DFT results

Crystal, Space group, Theory, Unit-cell volume (Z = 1) [Å³], Volume per atom [Å³]
tetragonal YTi₂S₄I, P4/mmm, PBE, 205.1, 25.64